Calculated properties

r²SCAN with HSE06 band edges predicts that selenium-site fluorine in lanthanum copper oxyselenide (LaCuOSe) (P4/nmm) has a zero-phonon line for hole capture in charge state 0 of 1.52 eV, a reorganization energy for hole capture by the q = 0 defect of 0.73 eV, an average phonon energy ⟨ħω⟩ for hole trapping at a defect of charge 0 of 14 meV, a lower bound on the electron–phonon coupling strength (Huang–Rhys S) for hole capture at defect charge 0 of 53.7, a classical hole capture barrier from the configuration coordinate diagram (initial charge 0) of 0.21 eV and an emission peak energy for radiative hole capture in charge state 0 of 0.79 eV.
r²SCAN predicts that SrCa3Au (P21/m) has a number of 5d electrons per gold atom in filled states of 9.9 and an occupied Au 5d band center relative to the Fermi level of -4.96 eV.
r²SCAN predicts that YAs on 3C-SiC(110) has an interfacial energy of 2.83 J/m2.
r²SCAN+rVV10 gives C4H12Cl2CuN20 (P4nc) an effective valence band density of states (300 K) of 3.6e+20 cm^-3, a ΔE to next VB (same spin) of 0.00 eV and a separation of the valence-band edges of the two spin channels of 0.41 eV.